According to DFT-r2SCAN, YSc5Pd6 (space group Cmmm, #65) has a cell volume V of 443.3 Å³ and a number of formula units Z of 2. According to DFT-r2SCAN, half-Heusler ScPdSb (space group F-43m) has a cell volume V (Z = 4) of 255.1 Å³ and a volume per atom of 21.26 Å³. According to r2SCAN+rVV10, YCuGeTe3 (space group Pnma, #62) has a cell volume V (24 atoms) of 659.5 Å³. According to DFT-r2SCAN, Sc5S6 (space group C2/m, #12) has a cell volume V of 419.8 Å³ and a number of atoms in the cell of 22. At the DFT-r2SCAN level, Tl3SI (space group P4mm, #99) shows a cell volume V of 186.1 Å³, a number of atoms in the cell of 5 and a volume per atom of 37.21 Å³. At the r2SCAN+D3(BJ) level, Cu2Te (copper(I) telluride) (space group Cmcm, #63) shows a cell volume V (12 atoms) of 229.1 Å³ and a volume per atom of 19.09 Å³. At the DFT-HSE06 level, Ta6NiPt (space group Pm-3, #200) shows a cell volume V of 133.9 Å³, a number of atoms in the cell of 8 and a volume per atom of 16.74 Å³. According to DFT-PBEsol, InGaPAs (space group Pm, #6) has a cell volume V of 191.8 Å³ and a number of formula units Z of 2. At the r2SCANh level, Sr2Ti6O11N2 (space group Cm, #8) shows a cell volume V (42 atoms) of 517.0 Å³ and a volume per atom of 12.31 Å³. According to r2SCAN+U, Ba2MnTeO6 (space group Fm-3m, #225) has a cell volume V of 558.0 Å³ and a number of formula units Z of 4. At the DFT-r2SCAN level, Pd4Cu5Sb (space group P-1, #2) shows a cell volume V (Z = 1) of 138.6 Å³. At the DFT-PBEsol level, FeCu4S5 (space group I-4) shows a cell volume V (20 atoms) of 337.9 Å³ and a volume per atom of 16.89 Å³. According to DFT-r2SCAN, InGa4Al2N7 (space group R3m, #160) has a cell volume V (hexagonal axes, 42 atoms) of 491.7 Å³ and a volume per atom of 11.71 Å³. At the rev-vdW-DF2 level, Cs2Se (cesium selenide) (space group P63/mmc, #194) shows a cell volume V (Z = 2) of 241.7 Å³. At the r2SCAN+rVV10 level, Pb2Pa2O7 (space group Fd-3m, #227) shows a cell volume V of 1478 Å³ and a number of formula units Z of 8. According to DFT-PBEsol, Y2Mn4SnSi3 (space group Amm2, #38) has a cell volume V of 325.2 Å³ and a number of atoms in the cell of 20. According to r2SCAN+rVV10, ScGe3As5 (space group P3m1, #156) has a cell volume V (72 atoms) of 1649 Å³. At the SevenNet-0 (machine-learned potential) level, wurtzite BeTe (space group P63mc) shows a cell volume V of 91.19 Å³ and a number of atoms in the cell of 4. At the SevenNet-0 (machine-learned potential) level, Ta3PtN (space group Pm-3m) shows a cell volume V of 75.39 Å³, a number of formula units Z of 1 and a volume per atom of 15.08 Å³. At the DFT-PBE level, Cu2GaAlO4 (space group P-3m1, #164) shows a cell volume V of 86.43 Å³, a number of formula units Z of 1 and a volume per atom of 10.80 Å³. According to DFT-PBE, Sr2ZrSnO6 (space group I4/m, #87) has a cell volume V of 278.7 Å³, a number of atoms in the cell of 20 and a volume per atom of 13.93 Å³. At the DFT-PBEsol level, Zn2HfTiN4 (space group P2/m, #10) shows a cell volume V (8 atoms) of 82.66 Å³ and a volume per atom of 10.33 Å³. At the N12 level, Ta2V (space group P4/mmm) shows a cell volume V of 97.11 Å³ and a number of atoms in the cell of 6. According to DFT-r2SCAN, Sr2SiS4 (space group P21/m, #11) has a cell volume V of 344.8 Å³, a number of formula units Z of 2 and a volume per atom of 24.63 Å³.